| Compound | Symmetry | System | Theory | Remark | Result |
|---|---|---|---|---|---|
| Pd6Sb2P | No. 189 | (10-10)-oriented surface, film thickness 18.0 Å | SCAN+rVV10 | doubtful: it includes the strain energy of another functional's geometry | surface energy 0.94 J/m² |
| Zr2Co2Ni | No. 71 | - | DFT-r2SCAN | - | formation energy -0.21 eV per atom |
| K2RuO3(OH)2 | No. 19 | - | DFT-r2SCAN | - | elastic constant (C44) 12.3 GPa; elastic constant (C55) 17.3 GPa; elastic constant (C66) 11.1 GPa |
| YPtSi3 | No. 107 | - | DFT-r2SCAN | - | resistivity times mean free path along worst axis 24.6 ×10⁻¹⁶ Ω m² |
| Co2Ni5Pd | No. 55 | - | DFT-r2SCAN | - | states at the Fermi level 1.27 per eV per atom |
| InCrFCl2 | P4/mmm | - | DFT-r2SCAN | - | density of states within about 0.4 eV of the Fermi level 0.150 states/eV per atom; spin polarisation near the Fermi level 99.89 %; largest spin moment on one atom 3.762 μB |
| Ti4TaGe3 | I4/mcm | (411) surface | DFT-r2SCAN | - | surface energy 2.03 J/m² |
| Mg8Ni | I4/mmm | - | DFT-r2SCAN | - | permittivity at 633 nm (ε1) -30; permittivity at 633 nm (ε2) 24 |
| CaMgSi2 | Pnma | - | DFT-r2SCAN | - | quadrupole coupling size (Mg) 2.73 MHz; highest NQR line (Mg) 0.755 MHz |
| C7H15B10CoS2 | No. 2 | - | r2SCAN+rVV10 | - | electron density of states mass 12 m_e; effective density of conduction states at 300 K 9.8e+20 per cm³; distance to the next conduction band of its spin 0.08 eV; distance to the conduction bottom of the other spin 0.32 eV; hole density of states mass 12 m_e; effective density of valence states at 300 K 1.1e+21 per cm³ |
| Mg3HfCu8 | P3m1 | - | DFT-r2SCAN | - | nearest neighbours (Cu–Cu) 2.43 Å; nearest neighbours (Mg–Cu) 2.82 Å; nearest neighbours (Hf–Cu) 2.87 Å |
| C7H7AsO4 | No. 14 | - | r2SCAN+rVV10 | - | nearest neighbours (H–O) 0.98 Å; nearest neighbours (C–H) 1.08 Å; nearest neighbours (C–O) 1.23 Å; nearest neighbours (C–C) 1.39 Å; nearest neighbours (As–O) 1.79 Å |